Task: estimate the PBEsol result for delafossite YCuO2 (#166) (-1% [11-20] uniaxial strain).
Answer: lowest optical phonon at the zone centre (negative if imaginary) 123.5 cm⁻¹, mean electronic relative permittivity 5.073 and long-wavelength refractive index (mean over directions) 2.252

Task: estimate the HSE06 result for CaYPt2 (P4/mmm) (-0.75% uniaxial strain along [001]).
Answer: lowest optical phonon at the zone centre (negative if imaginary) 70.63 cm⁻¹

Task: estimate the PBEsol result for TiAg2 (#65).
Answer: lowest optical phonon at the zone centre (negative if imaginary) 94.74 cm⁻¹

Q: What does r²SCAN+D3(BJ) give for Pb2Ca2IBr7 (#8)?
A: The lowest optical phonon at the zone centre (negative if imaginary) is 22.37 cm⁻¹.

Q: What does PET-OMat-S (machine-learned potential) give for Rb2AuCl (P4/mmm)?
A: The lowest optical phonon at the zone centre (negative if imaginary) is 43.70 cm⁻¹.

Q: What does PET-OMat-S (machine-learned potential) give for HfBC (#194)?
A: The lowest optical phonon at the zone centre (negative if imaginary) is 83.15 cm⁻¹.

Q: What does MACE-MPA-0 (machine-learned potential) give for Ba3OS2 (#164)?
A: The lowest optical phonon at the zone centre (negative if imaginary) is 45.41 cm⁻¹.

Task: estimate the HSE06+D3 result for alpha-MgCl2 (R-3m) (+5.4% shear strain between [1-100] and [11-20]).
Answer: lowest optical phonon at the zone centre (negative if imaginary) 150.1 cm⁻¹

Task: estimate the HSE06+D3(BJ) result for C10H6Tl2F4N4 (C2/m) (at 1 GPa).
Answer: lowest optical phonon at the zone centre (negative if imaginary) 17.42 cm⁻¹

Q: What does PET-MAD-S 1.6 (machine-learned potential) give for AgInPb5 (#123)?
A: The lowest optical phonon at the zone centre (negative if imaginary) is 17.53 cm⁻¹.

Q: What does HSE06 give for TiTaCoAl5 (P4/mmm) (remark: not the ground state)?
A: The lowest optical phonon at the zone centre (negative if imaginary) is 137.8 cm⁻¹.

Q: What does r2SCAN give for Hf5Au (#65)?
A: The lowest optical phonon at the zone centre (negative if imaginary) is 64.51 cm⁻¹.

Q: What does PBEsol give for MoMnFeAl (#99) ((100) biaxial strain, ε = +1.2%)?
A: The lowest optical phonon at the zone centre (negative if imaginary) is 122.7 cm⁻¹.

Q: What does PET-OMat-S (machine-learned potential) give for Y3FeSb (#221)?
A: The lowest optical phonon at the zone centre (negative if imaginary) is 62.49 cm⁻¹.

Task: estimate the SevenNet-l3i5 (machine-learned potential) result for MgZn4Se2Te3 (#160) (+2% [1-100] uniaxial strain).
Answer: lowest optical phonon at the zone centre (negative if imaginary) 29.00 cm⁻¹

Q: What does HSE06 give for TiV5Sb2 (#115)?
A: The lowest optical phonon at the zone centre (negative if imaginary) is 96.27 cm⁻¹.